HISS predicts that Au2TaScCa [I-4m2, tetragonal] has a unit cell volume of 231.2 Å³, a number of formula units Z of 2 and a volume per atom of 23.12 Å³.
PBEsol predicts that HfRu2VN4 [P3m1, trigonal] has a unit cell volume (Z = 1) of 80.05 Å³ and a volume per atom of 10.01 Å³.